Simulation summary

Task: estimate the r²SCAN result for the 99Ru Mössbauer spectrum of Zr4TaRu5 (P4/mmm).
Answer: average Mössbauer isomer shift (IS) referenced to ruthenium metal -0.05 mm/s